Calculated properties

Formula, Symmetry, Functional, "zT_max (n-type, 300 K, calculated κ_lat)"
Ba2ZnN2, I4/mmm, "derived from AMSET without the carriers' screening of phonons (r2SCAN's bands fitted to HSE06's, with spin-orbit coupling), and from the phonons' Boltzmann equation (r2SCAN)", 0.03